Crystal; Space group; Functional; Result
Pu₂YNa₃Te₆; C2/m, no. 12; r2SCAN+rVV10; energy separation to the next valence band of the same spin 0.11 eV
Rb3MoF7; Cm; r2SCAN+U; "energy separation to the next valence band of the same spin 0.00 eV; energy separation between the spin-up and spin-down valence-band maxima 1.81 eV"